First-principles data

At the r²SCAN level, a (111)-oriented surface of TcMo<sub>7</sub> (P4/mmm) shows a surface energy of 3.26 J m⁻².
At the r²SCAN level, a (102)-oriented surface of AlPtCa (Pnma) shows a surface energy of 1.06 J m⁻².
According to r²SCAN, a (21-30)-oriented surface of C14 Al<sub>2</sub>Hf has a surface energy of 1.85 J m⁻².
At the r²SCAN level, the (102) surface of SmGdCrNiSi4 (Pmmn) shows a surface energy of 1.57 J m⁻².
At the GGA-PBEsol level, a (11-20)-oriented surface of KICl<sub>2</sub> (P6<sub>3</sub>/mmc) (film thickness 5.0 Å) shows a surface energy of 0.08 J m⁻².
According to r²SCAN, a (0001)-oriented surface of Rh<sub>3</sub>Co<sub>2</sub> (P-3m1) has a surface energy of 1.60 J m⁻².
At the r²SCAN level, a (0001)-oriented surface of Sn<sub>2</sub>Mo (P6<sub>2</sub>22) shows a surface energy of 1.16 J m⁻².
According to r²SCAN, the (01-12) surface of Ta2Mn3Al (R-3m) has a surface energy of 2.56 J m⁻².
According to r²SCAN, a (101)-oriented surface of Al<sub>2</sub>Pd<sub>2</sub>La (P4/nmm) has a surface energy of 1.35 J m⁻².
According to r²SCAN+rVV10, a (11-20)-oriented surface of Cd<sub>2</sub>Hg (P-3m1) has a surface energy of 0.65 J m⁻².
At the r²SCAN+rVV10 level, the (110) surface of YbPo (Fm-3m) (ending in half a plane of YbPo over YbPo) shows a surface energy of 0.71 J m⁻².
According to r²SCAN, the (0001) surface of ScTaN2 (P63/mmc) has a surface energy of 3.19 J m⁻².